Computed values

Compound & Space group & Case & Functional & Result \\
\hline
ordered Ba$_{0.5}$Sr$_{0.5}$S & R3m & - & r2SCAN+rVV10 & Ba 5p electron count per atom (filled states) 6.0; centroid of the occupied Ba 5p PDOS (E$_{VBM}$ = 0) -11.97 eV; S 3p electron count per atom (filled states) 5.5; centroid of the occupied S 3p PDOS (E$_{VBM}$ = 0) -1.06 eV \\
alpha-germanium & - & substitutional silicon next to fluorine at an interstitial site & r2SCAN & binding energy E$_b$ (isolated defects minus complex) for Si$_{\mathrm{Ge}}^{0}$ + F$_{\mathrm{i}}^{1+}$ → (Si$_{\mathrm{Ge}}$-F$_{\mathrm{i}}$)$^{1+}$ 0.38 eV; binding energy E$_b$ (isolated defects minus complex) for Si$_{\mathrm{Ge}}^{0}$ + F$_{\mathrm{i}}^{1-}$ → (Si$_{\mathrm{Ge}}$-F$_{\mathrm{i}}$)$^{1-}$ 0.32 eV \\
AgCu$_2$F$_8$ & I222 & - & r2SCAN shifted to the HSE06 gap & theoretical offset of the absorption onset above the band gap 0.00 eV; photon energy hν at the 10 per micron onset of direct absorption 2.32 eV; α$_{direct}$ at λ = 589 nm 0.00 per μm; maximum theoretical PV efficiency for a 0.5-micrometer-thick absorber (direct absorption only) 18.4 % \\
Zr$_3$Rh$_2$Cu & Cmmm & - & r2SCAN & shear modulus 38.6 GPa; Young's modulus 107 GPa; ν 0.39; ρ 8.57 g/cm³; bulk modulus 158 GPa; A^U 0.28 \\
pyrochlore Lu$_2$Mn$_2$O$_7$ & - & - & r2SCAN+U & Lu root mean square displacement (1D RMSD) at 0 K 0.032 Å; Mn root mean square displacement (1D RMSD) at 0 K 0.033 Å; O root mean square displacement (1D RMSD) at 0 K 0.052 Å \\
Nb4Sn3 & I4/mmm & - & r2SCAN & B$_0$ 146 GPa \\
TaNb$_3$W$_2$Mo$_6$ & Immm & - & r2SCAN & ΔH$_f$ -0.08 eV atom⁻¹ \\
RhPt6Sn & P4/mmm & 119Sn Mössbauer spectrum & r2SCAN & Sn isomer shift relative to CaSnO$_3$ or SnO$_2$ 1.19 mm/s; Sn quadrupole splitting 0.11 mm/s; electric field gradient (EFG) V$_{zz}$ at tin nuclei -1.32 ×10²¹ V/m²; quadrupole asymmetry parameter for tin 0.00 \\